{"compound": "orthorhombic GeTe", "space_group": "Pnma", "expt.": "GeTe (R3m): superconducting temperature = 0.3 K (1.5e+21 carriers per cm³, p-type, Ge-deficient)", "method": "r2SCAN meta-GGA", "electron-phonon coupling strength calculated with r2SCAN at a hole concentration of 0.05 per atom": 0.524, "r2SCAN logarithmically averaged phonon energy ħω_log at a doping of 0.05 holes per atom [meV]": 6.2, "anisotropic T_c at a doping of 0.05 holes per atom (r2SCAN) [K]": 1.0, "superconducting T_c at 0.05 holes/atom (r2SCAN) [K]": 0.9}